Simulation summary

r²SCAN+rVV10 gives CdGa2Se4 in I4/m a formation energy of -0.65 eV/atom. r²SCAN+SOC predicts that Mo4CuGeC2 in P-6m2 has a formation energy of 0.03 eV/atom. r²SCAN+U predicts that SrNi$_{3}$O$_{6}$ in C2/m, No. 12 has a formation energy of -1.40 eV/atom. HSE06+D3(BJ) gives TiSn$_{2}$NbTe$_{8}$ in P3m1, No. 156 a formation energy of -0.35 eV/atom. r2SCAN gives TaW$_{5}$Cr in Fmm2, No. 42 a formation energy of 0.06 eV/atom. PBEsol predicts that Sr$_{2}$Cu$_{6}$Sn in C2/m, No. 12 has a formation energy of -0.07 eV/atom. LDA predicts that PbN3Br in P21/m (remark: doubtful: it includes the strain energy of another functional's geometry) has a formation energy of -0.23 eV/atom. vdW-DF-cx gives V$_{2}$CAs MAX phase a formation energy of -0.64 eV/atom. r2SCAN predicts that ScHf$_{2}$N in R$\bar{3}$m, No. 166 has a formation energy of -1.08 eV/atom. r²SCAN+rVV10 predicts that CaGaBi$_{2}$ in P4/mmm, No. 123 has a formation energy of -0.39 eV/atom. MACE-MPA-0 (machine-learned potential) predicts that Cr$_{3}$PtN in Pm$\bar{3}$m, No. 221 (remark: not the ground state) has a formation energy of -0.38 eV/atom. r2SCAN gives YZr$_{2}$ in Cmcm, No. 63 a formation energy of 0.07 eV/atom. r2SCAN predicts that GaNbO$_{3}$ in R$\bar{3}$, No. 148 has a formation energy of -2.20 eV/atom. SG4 gives Sn5Si3 in Cm a formation energy of 0.13 eV/atom. r2SCAN predicts that Nb$_{2}$Co$_{4}$AlGa in I$\bar{4}$m2, No. 119 (remark: doubtful: a missing or small moment may come from starting with too little spin, or none) has a formation energy of -0.18 eV/atom. r2SCAN predicts that CrZr$_{3}$S$_{6}$ in R$\bar{3}$, No. 148 has a formation energy of -1.66 eV/atom. PBEsol predicts that Hf$_{2}$TiRh$_{9}$ in P$\bar{3}$m1, No. 164 has a formation energy of -0.69 eV/atom. r²SCAN-L gives Hf$_{3}$ZrC$_{2}$S$_{2}$ in P$\bar{3}$m1, No. 164 (remark: doubtful: it includes the strain energy of another functional's geometry) a formation energy of -1.48 eV/atom. PET-OMat-S (machine-learned potential) gives Hf$_{2}$Co$_{2}$Ag in P4/mbm, No. 127 a formation energy of -0.28 eV/atom. r2SCAN predicts that Ti$_{2}$CoRh in P4/mmm, No. 123 has a formation energy of -0.60 eV/atom. HSE06 predicts that TiSi$_{3}$C$_{4}$ in Pmm2, No. 25 has a formation energy of -0.20 eV/atom. r2SCAN gives Ta$_{3}$Rh$_{2}$Pt$_{3}$ in Immm, No. 71 a formation energy of -0.67 eV/atom. PET-OMAD-S (machine-learned potential) gives CaLu3 in P-6m2 a formation energy of 0.09 eV/atom. r2SCAN predicts that La$_{2}$RhAl$_{3}$ in P6$_{3}$/mmc, No. 194 has a formation energy of -0.69 eV/atom.